Simulation summary

formula & space group & functional & isochoric specific heat capacity (298 K) [kJ/(kg K)] \\
\hline
Rb2UO4 & I4/mmm & r2SCAN & 0.319 \\
Pt$_3$Ca$_2$O$_8$ & #12 & r2SCAN & 0.305 \\
Sr2Ni(BO3)2 & C2/m & r²SCAN+U & 0.535 \\
K2CuTaSe4 & Fddd & r²SCAN+rVV10 & 0.299 \\